Simulation summary

DFT (PBEsol) run on HfPtZnCu (No. 119) finished: volumetric mass density = 13.78 g/cc, mean nearest-neighbour (NN) spacing = 2.761 Å, cell length a = 3.976 Å, lattice constant c = 7.662 Å, mean Zn-site bond distance (CN = 12) = 2.778 Å
DFT (r2SCAN) run on Ru₇B₃ (No. 186) finished: volumetric mass density = 10.83 g/cc, decomposition energy (negative if stable) = 73 meV per atom, cohesive energy (E_coh) = 6.39 eV atom⁻¹, D(EF) = 0.81 per eV per atom; vs expt.: density = 10.789 g/cm³ (X-ray)
r2SCAN+rVV10 run on amorphous Hf₀.₆Al₀.₄O₀.₈₈N₀.₆₁ (remark: a learned potential made the glass) finished: specific mass = 7.72 g/cc
DFT (r2SCAN) run on TiW₃N₄ (No. 221) finished: volumetric mass density = 13.64 g/cc, cohesive energy (E_coh) = 6.28 eV atom⁻¹, D(EF) = 0.58 per eV per atom
DFT (r2SCAN) run on Ta₂Cu₃IrAl₂ (No. 99) finished: volumetric mass density = 11.85 g/cc, mean nearest-neighbour (NN) spacing = 2.589 Å, cell length a = 2.877 Å, lattice constant c = 13.53 Å, mean Cu-site bond distance (CN = 14) = 2.813 Å
r2SCAN+rVV10 run on Zn4As2Se (P42/nmc) finished: volumetric mass density = 5.65 g/cc, decomposition energy (negative if stable) = 14 meV per atom, cohesive energy (E_coh) = 2.59 eV atom⁻¹
DFT (r2SCAN) run on Ba₃MgNb₂O₉ (No. 164) finished: volumetric mass density = 6.18 g/cc, decomposition energy (negative if stable) = -58 meV per atom, cohesive energy (E_coh) = 6.30 eV atom⁻¹; vs expt.: density = 6.211 g/cm³ (perovskite, theoretical density from lattice constants)
r2SCAN+D4 run on Li₉B₁₀C₁₀ (No. 166) finished: volumetric mass density = 2.19 g/cc, decomposition energy (negative if stable) = 50 meV per atom, D(EF) = 0.04 per eV per atom
DFT (r2SCAN) run on AgBiF₅ (No. 15) finished: volumetric mass density = 5.54 g/cc
r2SCAN+rVV10 run on amorphous Te₅₄Ge₂₃Sb₂₃ (remark: a learned potential made the glass) finished: gravimetric density = 5.724 g/cc, modulus of elasticity = 24.237 GPa, average coordination number Z = 2.827, mean bond length ⟨d⟩ = 2.818 Å, formation energy = 0.033 eV atom⁻¹
r2SCAN+rVV10 run on amorphous In₂O₃–SnO₂–HfO₂ (60 mol% In₂O₃, 24 mol% SnO₂, 16 mol% HfO₂) (remark: a learned potential made the glass) finished: gravimetric density = 6.994 g/cc, modulus of elasticity = 105.307 GPa, mean coordination of the cations = 5.688, mean bond length ⟨d⟩ = 2.133 Å, formation energy = -1.980 eV atom⁻¹
DFT (r2SCAN) run on Hf₃InN (No. 221) finished: volumetric mass density = 12.50 g/cc, decomposition energy (negative if stable) = 165 meV per atom, cohesive energy (E_coh) = 6.05 eV atom⁻¹, D(EF) = 0.57 per eV per atom
r2SCAN+rVV10 run on Mg₂Rh (No. 139) finished: volumetric mass density = 5.02 g/cc, cohesive energy (E_coh) = 3.55 eV atom⁻¹, D(EF) = 0.296 per eV per atom
DFT (r2SCAN) run on Mn₂FeCo₃AlSi (No. 25) finished: volumetric mass density = 7.26 g/cc, decomposition energy (negative if stable) = 60 meV per atom, cohesive energy (E_coh) = 4.53 eV atom⁻¹, D(EF) = 0.50 per eV per atom
r2SCAN+rVV10 run on LiCd₂AlTe₄ (No. 31) finished: volumetric mass density = 4.97 g/cc, decomposition energy (negative if stable) = 1 meV per atom, cohesive energy (E_coh) = 2.93 eV atom⁻¹
DFT (r2SCAN) run on Nb3V7O20 (P1) finished: volumetric mass density = 5.03 g/cc, decomposition energy (negative if stable) = 13 meV per atom, cohesive energy (E_coh) = 6.37 eV atom⁻¹, D(EF) = 0.11 per eV per atom
DFT (r2SCAN) run on Co₃Mn₃S₈ (No. 166) finished: volumetric mass density = 4.26 g/cc
DFT (r2SCAN) run on Ce₃Y₅O₁₃ (No. 148) finished: volumetric mass density = 5.70 g/cc, decomposition energy (negative if stable) = 44 meV per atom, cohesive energy (E_coh) = 7.08 eV atom⁻¹
DFT (r2SCAN) run on La₃B₂ (No. 65) finished: volumetric mass density = 5.84 g/cc, cohesive energy (E_coh) = 4.98 eV atom⁻¹, D(EF) = 0.81 per eV per atom
r2SCAN+rVV10 run on silicon aluminum yttrium oxynitride glass (Si0.65Al0.21Y0.14O1.26N0.376) (remark: a learned potential made the glass) finished: gravimetric density = 3.158 g/cc, modulus of elasticity = 118.557 GPa, mean coordination of the cations = 4.403, mean bond length ⟨d⟩ = 1.839 Å, formation energy = -2.654 eV atom⁻¹
DFT (r2SCAN) run on CaNi₄Sn₂ (No. 140) finished: volumetric mass density = 7.48 g/cc, decomposition energy (negative if stable) = -21 meV per atom, cohesive energy (E_coh) = 4.20 eV atom⁻¹, D(EF) = 0.57 per eV per atom
DFT (r2SCAN) run on CaMnSe₂ (No. 166) finished: volumetric mass density = 4.56 g/cc, decomposition energy (negative if stable) = 59 meV per atom, cohesive energy (E_coh) = 4.17 eV atom⁻¹
DFT (r2SCAN) run on Sc2B (Fd-3m) finished: volumetric mass density = 2.613 g/cc, mean nearest-neighbour (NN) spacing = 2.392 Å, cell length a = 10.08 Å, mean separation ⟨d⟩ between boron and its 6 closest neighbors = 2.392 Å
r2SCAN+rVV10 run on Ca₃Y₄O₉ (No. 155) finished: volumetric mass density = 4.28 g/cc, decomposition energy (negative if stable) = 147 meV per atom, cohesive energy (E_coh) = 6.64 eV atom⁻¹